Computed values

Formula & Space group & Functional & Result \\
\hline
cubic ordered LaIn0.125Al0.875O3 & Pm-3m & r²SCAN & distance to the convex hull 47 meV per atom; E_coh 6.65 eV per atom; mass density 6.64 g cm⁻³ \\
AuGa5Te8 & C2 & r2SCAN+rVV10 & distance to the convex hull 4 meV per atom; E_coh 3.13 eV per atom; mass density 6.10 g cm⁻³; E_form (SOC) -0.335 eV per atom \\
cubic francium thallium indium bromide Fr2TlInBr6 & Fm-3m & r2SCAN+rVV10 & distance to the convex hull 13 meV per atom; mass density 5.40 g cm⁻³; E_form (SOC) -1.415 eV per atom \\
WMo2Te2Se4 & P3m1 & r2SCAN+rVV10 & distance to the convex hull 39 meV per atom; E_coh 4.54 eV per atom; mass density 7.63 g cm⁻³; E_form (SOC) -0.507 eV per atom \\
monoclinic cerium iron oxide Ce4FeO10 & P2/c & r2SCAN+U & distance to the convex hull 124 meV per atom; mass density 6.77 g cm⁻³ \\
Ba4Se3 & R-3m & r2SCAN+rVV10 & distance to the convex hull 45 meV per atom; E_coh 4.44 eV per atom; mass density 4.52 g cm⁻³ \\
triclinic C26H31NO4 & P1 & r2SCAN+rVV10 & distance to the convex hull 189 meV per atom; E_coh 4.81 eV per atom; mass density 1.35 g cm⁻³ \\
orthorhombic calcium copper fluoride CaCuF4 & Pnc2 & r²SCAN & distance to the convex hull 83 meV per atom; E_coh 4.56 eV per atom; mass density 3.99 g cm⁻³ \\